Hf₂Si (dihafnium silicide) (space group I4/mcm, No. 140) | DFT (r2SCAN) | (s11 + s12) at T = 0 K: 3.21 1/TPa | s13(0 K): -0.92 1/TPa | s33(0 K): 4.13 1/TPa